Calculated properties

Task: estimate the SCAN+rVV10 result for ringwoodite (magnesium orthosilicate).
Answer: cell volume V (Z = 8) 517.1 Å³